Computed values

crystal, space group, functional, ratio of absorption cross-section to particle volume for a small sphere suspended in water at wavelengths of 400 to 700 nm [μm²/μm³], ratio of absorption cross-section to particle volume for a small sphere suspended in water at wavelengths of 700 to 1350 nm [μm²/μm³]
Cr2MnCo, "F-43m, No. 216", r²SCAN, 8.3, 2.7
Rh2MnSi, P4/mmm, r²SCAN, 13, 3.7
CoSn8, "P-62m, No. 189", r²SCAN, 7.7, 2.1
CrAg8, "I4/mmm, No. 139", r²SCAN, 33, 1.9
V2AlC (vanadium aluminium carbide), "R3m, No. 160", r²SCAN, 12, 6.1
V6SiSb, "Pm-3, No. 200", r²SCAN, 11, 3.6
Sc3GaC, "Pm-3m, No. 221", r²SCAN, 9.8, 4.1
Fe6RhPt, "P4/mmm, No. 123", r²SCAN, 15, 5.0
La2RhPt, "Amm2, No. 38", r²SCAN, 14, 5.6
Sc4CSb2N, P-3m1, r²SCAN, 21, 3.7
CaAg8In4, "I4/mmm, No. 139", r²SCAN, 18, 3.3
ScSn3, Cmcm, r²SCAN, 12, 3.1
La2MgGa6, "P-3m1, No. 164", r²SCAN, 11, 3.2
LaYRh2In4, Amm2, r²SCAN, 14, 6.7
Zr6Ge2Si, "P-62m, No. 189", r²SCAN, 15, 3.6
Y3AsS2, "Immm, No. 71", r²SCAN, 26, 19